{"formula": "MnCo3", "sg": "Pm-3m", "xc": "DFT-r2SCAN", "mean atomic volume [Å³/atom]": 11.7}